Computed values

monoclinic Ba2AgO (P21/c) by r²SCAN+rVV10 -> unit cell volume (16 atoms) 476.6 Å³